First-principles data

We ran r2SCAN shifted to the HSE06 gap on K2HgAcF8 (P-1) and found that its theoretical excess of the optical onset over the energy gap is 0.21 eV, its absorption threshold for vertical transitions at α = 10 μm⁻¹ is 3.33 eV, its direct absorption coefficient at 589 nm is 0.00 per μm and its maximum theoretical PV efficiency for a 0.5-micrometer-thick absorber (direct absorption only) is 12.3 %.
When Ba$_{2}$Ag$_{2}$SbP (P$\bar{6}$m2) is calculated with r2SCAN+rVV10 shifted to the HSE06 gap, the theoretical excess of the optical onset over the energy gap is 0.59 eV, the absorption threshold for vertical transitions at α = 10 μm⁻¹ is 1.86 eV, the direct absorption coefficient at 589 nm is 21 per μm and the maximum theoretical PV efficiency for a 0.5-micrometer-thick absorber (direct absorption only) is 11.9 %.
When the thallium copper titanium telluride TlCuTiTe$_{3}$ (P2$_{1}$/m) is calculated with r2SCAN+rVV10 shifted to the HSE06 gap, the theoretical excess of the optical onset over the energy gap is 0.10 eV, the absorption threshold for vertical transitions at α = 10 μm⁻¹ is 0.70 eV, the direct absorption coefficient at 589 nm is 39 per μm and the maximum theoretical PV efficiency for a 0.5-micrometer-thick absorber (direct absorption only) is 12.1 %.
When Pb$_{2}$SBr$_{2}$ (Cmcm) is calculated with r2SCAN shifted to the HSE06 gap + SOC, the theoretical excess of the optical onset over the energy gap is 0.56 eV, the absorption threshold for vertical transitions at α = 10 μm⁻¹ is 2.67 eV, the direct absorption coefficient at 589 nm is 0.38 per μm and the maximum theoretical PV efficiency for a 0.5-micrometer-thick absorber (direct absorption only) is 14.4 %.